DFT results

HSE06 gives C15H11Cl2NOS (space group P-1, no. 2) a theoretical direct gap Eg^dir of 4.43 eV and a theoretical fundamental gap including spin–orbit effects of 4.38 eV.

r2SCAN gives ZnPd4Sc2La (space group R-3m, no. 166) an interband contribution to ε2 at 3 eV of 9.9 and an interband contribution to ε2 at 5 eV of 9.2.

r2SCAN predicts that MgScRhPd (space group F-43m) has a near-Fermi-level density of states (DOS, window half-width ≈ 0.2 eV) of 0.481 states/eV per atom and an avg. Fermi velocity vF of 4.252 10⁵ m/s.

r2SCAN predicts that WTaRbO6 (space group Ima2, no. 46) (T/K = 300) has a median free path ℓ of the phonons that carry heat of 3.7 nm, a median phonon group velocity (heat-carrying modes) of 2.3 km/s and a median lifetime of heat-carrying phonons of 1.5 ps.

r²SCAN + SOC gives valence-band holes in o-P2O5 (remark: The holes are so heavy that they may hop rather than move in bands, which the calculation assumes) a (PF/τ)_max (300 K) of 9.0 ×10¹⁰ W/(m K² s), a (PF/τ)_max (600 K) of 10 ×10¹⁰ W/(m K² s) and a (PF/τ)_max (900 K) of 10 ×10¹⁰ W/(m K² s).

r2SCAN gives WO5Te (space group Cc, no. 9) a hole effective mass at 5° from the a axis of 1.0 m_0, a b-axis hole effective mass of 1.3 m_0 and a mh* (5° from c*) of 3.4 m_0.

r²SCAN+rVV10 gives CaY5As6 (space group C2/m) an interband contribution to ε2 at 3 eV of 6.3 and an interband contribution to ε2 at 5 eV of 8.7.

r2SCAN gives scheelite-type YVO4 (space group I41/a) a hole polaron coupling constant α of 3.8 and an electron polaron coupling constant α of 4.4.

HSE06 + SOC predicts that valence-band holes in ZrSe3 (space group P21/m, no. 11) has a (PF/τ)_max (300 K) of 7.6 ×10¹⁰ W/(m K² s), a (PF/τ)_max (600 K) of 17 ×10¹⁰ W/(m K² s) and a (PF/τ)_max (900 K) of 28 ×10¹⁰ W/(m K² s).

r²SCAN+rVV10 gives Al(HPO4)(H2PO4)·H2O (space group P21/c, no. 14) a modulus of rigidity (G) of 36.8 GPa, a Young modulus of 89.8 GPa, a Poisson coefficient of 0.22, a ρ of 2.58 g/cm^3, a bulk modulus of 50.1 GPa and a universal anisotropy of 0.71.

r2SCAN gives Rh2VMg (space group P4/mmm, no. 123) a modulus of rigidity (G) of 72.6 GPa, a Young modulus of 190 GPa, a Poisson coefficient of 0.31, a ρ of 8.24 g/cm^3, a bulk modulus of 166 GPa and a universal anisotropy of 0.59.

r²SCAN+rVV10 gives Al2Si2O5(OH)4 (space group Cc) an average atomic basin volume of aluminum from Bader analysis of 3.2 Å3, an average atomic basin volume of hydrogen from Bader analysis of 2.3 Å3, an average atomic basin volume of silicon from Bader analysis of 2.7 Å3 and an average atomic basin volume of oxygen from Bader analysis of 15.5 Å3.